Computed values

Formula, Space group, Functional, Average volume per atom [Å³/atom]
AgCuIn2Se2S2, P1, HSE06, 24.7